Task: estimate the r2SCAN result for baddeleyite-type tantalum oxynitride.
Answer: phonon cut-off frequency ν_max 863 cm^-1, phonon band centre 419 cm^-1, Debye temp. (from avg. phonon frequency) 803 K, largest phonon band gap 0 cm^-1, E_ZPE 77.8 meV/atom and specific isochoric heat capacity cv at T = 298 K 0.250 J/g·K

Task: estimate the HSE06 result for PtSe (P4₂/mmc, No. 131).
Answer: volume 21.6 Å3/atom

Q: What does r2SCAN give for Sr₂Rh₄Sn₃Ge (P4̄m2, No. 115) (remark: metallic, and in good metals electrons carry most of the heat)?
A: The bulk modulus divided by modulus of rigidity is 3.36, the longitudinal sound velocity is 4.26 km s⁻¹, the transverse speed of sound is 1.96 km s⁻¹, the mean sound speed is 2.21 km s⁻¹, the characteristic Debye temperature Θ is 237 K and the minimum lattice thermal conductivity is 0.59 W m⁻¹ K⁻¹.

Task: estimate the r2SCAN+rVV10 result for melt-quenched amorphous SnGaZnOx (Sn:Ga:Zn = 34:33:33) (remark: a learned potential made the glass; this method failed its lab check; its conductivities tend to be low).
Answer: 600 K thermal conductivity by the Allen-Feldman (AF) method 0.931 W m⁻¹ K⁻¹

Q: What does r2SCAN give for RbAgSeO₄ (P6₃, No. 173)?
A: The number of electrons in occupied 4p states per Rb atom is 6.0, the centroid of the occupied Rb 4p PDOS (E_VBM = 0) is -9.00 eV, the number of electrons in occupied 4d states per Ag atom is 9.9, the centroid of the occupied Ag 4d PDOS (E_VBM = 0) is -1.10 eV, the number of electrons in occupied 4p states per Se atom is 1.4 and the centroid of the occupied Se 4p PDOS (E_VBM = 0) is -5.97 eV.

Task: estimate the r2SCAN result for Mg₆PdAg₅ (P2/m, No. 10).
Answer: (ρλ)_max (worst transport axis) 10.7 ×10⁻¹⁶ Ω m²

Task: estimate the r2SCAN+rVV10 with HSE06 band edges result for KN₃(001) deposited on BaSnO₃(110), fit 2.
Answer: valence-band offset (KN₃ minus BaSnO₃) 1.88 eV and conduction-band offset (KN₃ minus BaSnO₃) 4.82 eV

Q: What does r2SCAN+rVV10 give for amorphous Si60B40 oxynitride with 50% N (remark: a learned potential made the glass)?
A: The specific heat capacity in the harmonic approximation at 500 K is 1.05 J/g·K and the specific heat capacity in the harmonic approximation at 600 K is 1.14 J/g·K.

Q: What does r2SCAN give for cesium cadmium phosphate (P2₁, No. 4)?
A: The highest polar longitudinal optical phonon frequency is 1091 cm^-1.

Q: What does r2SCAN give for the (11-20) surface of HgCdTe2 (P3m1)?
A: The surface ionization potential is 5.30 eV.

Q: What does r2SCAN+rVV10 give for C14H10CuO4 (P21/c)?
A: The hole effective mass perpendicular to the bc plane is 2.5 mₑ, the effective mass of holes in the c direction is 30 mₑ and the hole effective mass along b is 46 mₑ.

Task: estimate the r2SCAN + spin-orbit coupling result for AgCdF6 (P-1).
Answer: magnetic anisotropy constant K 0.31 MJ/m³ and anisotropy energy E_ani 0.22 meV per magnetic atom

Task: estimate the HSE06 + spin-orbit coupling result for electrons in AlGeTe (R-3m).
Answer: thermopower S with 1e+18 carriers/cm³ at 900 K -602 μV/K, thermopower S with 1e+19 carriers/cm³ at 900 K -409 μV/K, thermopower S with 1e+20 carriers/cm³ at 900 K -237 μV/K and thermopower S with 1e+21 carriers/cm³ at 900 K -106 μV/K

Q: What does r2SCAN give for SrAu₂ZnSn (I4̄m2, No. 119)?
A: The electronic density of states N(EF) with SO coupling is 0.48 per eV per atom.

Q: What does HSE06 give for ScPdCuGe₂ (I4̄m2, No. 119)?
A: The min. optical phonon freq. at Γ (imag. as negative) is 98.22 cm^-1.

Task: estimate the r2SCAN+rVV10 result for Na₂PaU₂Se₆ (C2/m, No. 12).
Answer: hole effective mass along b 4.6 mₑ, hole effective mass along [100] 4.7 mₑ and effective mass of holes along c* 37 mₑ

Q: What does PET-MAD-S 1.6 (machine-learned potential) give for delafossite copper(I) aluminate (R3̄m, No. 166) (+2% uniaxial strain along [0001], other dimensions held)?
A: The E_strained − E_unstrained is 6.886 meV/atom and the σ_uniaxial (tensile > 0) is 10.85 GPa.

Task: estimate the r2SCAN shifted to the HSE06 gap result for BaCu₂Ge₃O₉·H₂O (Cmcm, No. 63).
Answer: refractive index for 589 nm light polarised parallel to the a-axis 1.87, refractive index nb at 589 nm 1.86 and index of refraction along c at a wavelength of 589 nm 1.81

Task: estimate the r2SCAN result for Th₇Mo₂O₁₆ (I4/mmm, No. 139).
Answer: max. atomic moment 0.59 μB, spontaneous magnetization 0.00 T and E(lowest non-FM order) − E(FM) -78.5 meV per magnetic atom

Q: What does r2SCAN give for Nb₆NiIr (Pm3̄, No. 200)?
A: The number of electrons in occupied 4d states per Nb atom is 4.2, the mean energy of the filled niobium 4d states measured from the Fermi level is -2.27 eV, the number of electrons in occupied 3d states per Ni atom is 8.7, the mean energy of the filled nickel 3d states measured from the Fermi level is -2.11 eV, the number of electrons in occupied 5d states per Ir atom is 7.8 and the mean energy of the filled iridium 5d states measured from the Fermi level is -3.62 eV.

Task: estimate the r2SCAN+U result for Sr₃ZnNiO₆ (R3̄c, No. 167) (at 300 K).
Answer: wavenumber below which vibrational modes carry 50% of the heat current 60 cm^-1 and wavenumber below which vibrational modes carry 90% of the heat current 193 cm^-1

Q: What does r2SCAN give for Li₂MgRuO₄ (P2/m, No. 10)?
A: The hull distance is 16 meV/atom, the cohesive energy of the solid is 4.83 eV/atom and the mass density is 4.58 g/cm3.

Q: What does HSEsol give for L12 Fe₃Pt (Pm3̄m, No. 221)?
A: The calculated band gap is 0.00 eV.

Task: estimate the HISS+SOC result for BaSrH₃Br (C2/m, No. 12).
Answer: calculated Eg (direct) 3.448 eV